Compound; Space group; Functional; Remark; Result
manganese mononitride; F-43m; DFT-r2SCAN; -; net moment per formula unit 0.00 μB
MgMnSe2; Cm; DFT-PBE; another spin order may be lower; total magnetic moment per formula unit 5.0 μB
Cu8MnV7O32; Cm; r²SCAN+U+rVV10; the magnetic order is undecided; magnetic moment 2.00 μB per formula unit
Co3Lu; R-3m; BLYP; -; magnetic moment 3.65 μB per formula unit